Simulation summary

InSb$_{2}$S$_{4}$Cl [C2/m, no. 12], tin dopant on an antimony site (Sn$_\text{Sb}$), Wyckoff 4i, at 0.45 0 0.22 in direct coordinates by HSE06 (remark: further charges may be stable) → charge-state transition level (1+/1-) referenced to the VBM 0.67 eV, charge-state transition level (1+/1-) under the CBM 1.53 eV
LaPd$_{2}$SiP [I4mm, no. 107] by r2SCAN → main component V$_{zz}$ of the EFG tensor at La -0.91 ×10²¹ V/m², electric field gradient asymmetry η at the lanthanum nucleus 0.00, magnitude of e²qQ/h at the La site 4.53 MHz, highest ν$_{NQR}$(La) 0.971 MHz, main component V$_{zz}$ of the EFG tensor at Si 1.91 ×10²¹ V/m², electric field gradient asymmetry η at the silicon nucleus 0.00